Simulation summary

We ran r2SCAN+D3(BJ) on La2NBr2 (#164) and found that its unit cell volume is 131.4 Å³ and its number of atoms in the cell is 5.
When OsSn (#198) is calculated with r²SCAN, the unit cell volume (Z = 4) is 139.2 Å³.
When SnGeSi2O8 (#47) is calculated with GGA-PBEsol, the unit cell volume is 112.2 Å³ and the number of formula units Z is 1.
When Ca2Mn2SbAs2 (#12) is calculated with GGA-PBE, the unit cell volume (Z = 4) is 654.1 Å³.
When NiPt3Au4 (#166) is calculated with GGA-PBEsol, the unit cell volume (hexagonal axes, 24 atoms) is 371.6 Å³.
When MgScZr2 (#99) is calculated with MACE-MPA-0 (machine-learned potential), the unit cell volume (4 atoms) is 92.21 Å³.
When MoOF (#31) is calculated with r2SCAN+U, the unit cell volume is 77.94 Å³ and the number of atoms in the cell is 6.
We ran r²SCAN on Ta2Nb (#139) and found that its unit cell volume is 108.2 Å³ and its number of formula units Z is 2.
We ran PET-OMAD-S (machine-learned potential) on YZn2In (#63) and found that its unit cell volume is 312.7 Å³ and its number of formula units Z is 4.
We ran GGA-PBEsol on Hf5MoN6 (#189) and found that its unit cell volume is 133.5 Å³ and its number of atoms in the cell is 12.
When HZn2AsO5 (#2) is calculated with GGA-PBEsol, the unit cell volume (Z = 2) is 207.4 Å³ and the volume per atom is 11.52 Å³.
When 14H-SiC (P3m1) is calculated with PET-MAD-S 1.6 (machine-learned potential), the unit cell volume (28 atoms) is 289.8 Å³.
We ran PET-MAD-S 1.6+D3(BJ) (machine-learned potential) on In2AlAs3 (#156) and found that its unit cell volume is 156.7 Å³, its number of atoms in the cell is 6 and its volume per atom is 26.11 Å³.
When S (#221) is calculated with PBEsol+D3(BJ), the unit cell volume is 15.91 Å³ and the number of atoms in the cell is 1.
When Sr5InGa2 (#140) is calculated with r²SCAN, the unit cell volume (32 atoms) is 1177 Å³.
We ran GGA-PBEsol on In4Te3 (#58) and found that its unit cell volume (28 atoms) is 870.8 Å³ and its volume per atom is 31.10 Å³.
We ran HSE on Ti2WCu (#123) and found that its unit cell volume (Z = 1) is 61.28 Å³.
When ZnPt2Si2 (#12) is calculated with HSE, the unit cell volume is 160.1 Å³ and the number of atoms in the cell is 10.
When Pt6AgAuB2 (#191) is calculated with r²SCAN, the unit cell volume (Z = 1) is 146.6 Å³.
We ran GGA-PBEsol on PdIn2F5 (#123) and found that its unit cell volume is 146.3 Å³ and its number of formula units Z is 1.
We ran GGA-PBE on lanarkite (Pb2SO5) and found that its unit cell volume (32 atoms) is 534.4 Å³.
When WNiAl (#65) is calculated with SG4, the unit cell volume (12 atoms) is 161.1 Å³.
We ran r2SCAN+rVV10 on SrHg2Br6 (#12) and found that its unit cell volume (18 atoms) is 584.3 Å³.
When Sr2AlVO6 (#225) is calculated with r²SCAN, the unit cell volume (40 atoms) is 437.2 Å³.
We ran GGA-PBE on Ba2SbNbO6 (#38) and found that its unit cell volume (20 atoms) is 337.7 Å³.
When full-Heusler TiFe2Ge (Fm-3m) is calculated with SCAN, the unit cell volume is 188.4 Å³, the number of formula units Z is 4 and the volume per atom is 11.78 Å³.
When Zr2Ti3RuN6 (C2/m) is calculated with r²SCAN, the unit cell volume (24 atoms) is 251.3 Å³ and the volume per atom is 10.47 Å³.
We ran EAM (force field) on L12 PtAu3 (Pm-3m) and found that its unit cell volume (4 atoms) is 68.99 Å³ and its volume per atom is 17.25 Å³.
We ran r2SCAN+U+rVV10 on Tl2GaCrCl6 (#2) and found that its unit cell volume (10 atoms) is 258.0 Å³.
We ran r²SCAN on HfAu2Mg (P4/mmm) and found that its unit cell volume (4 atoms) is 73.77 Å³.
When Ni5S7O (#8) is calculated with r²SCAN, the unit cell volume (26 atoms) is 387.4 Å³.
When Zr4AgZn (#123) is calculated with GGA-PBEsol, the unit cell volume (Z = 1) is 120.6 Å³.